Compound, Symmetry, Functional, Maximum thickness-shear-mode (TSM) coupling coefficient k² [%], Largest effective e_31 of a substrate-clamped film [C/m²], Energy harvesting figure of merit in the optimum orientation [GPa]
AgAl3As2Se2, P-4m2, r²SCAN, 0.3, 0.09, 0.1
Sn4SeS3, Pm, r²SCAN+rVV10 and r²SCAN, 1.8, 0.31, 0.42
PbReO4Cl, Pmn21, r²SCAN, 12.0, 0.62, 2.1
SrLa2HfO6, R3, r²SCAN, 3.2, 0.36, 0.76